Simulation summary

lithium aluminium oxide (LiAlO2) in R-3m, on the lattice of LiRhO2 | DFT (PBEsol) | mean distance to the nearest neighbour 2.061 Å | mean distance from the Al site to its 6 nearest neighbours 2.010 Å
lanthanum tribromide (LaBr3) in P6_3/m, on the lattice of LaCl3 | DFT (PBEsol) | mean distance to the nearest neighbour 2.982 Å | mean distance from the Br site to its 3 nearest neighbours 2.983 Å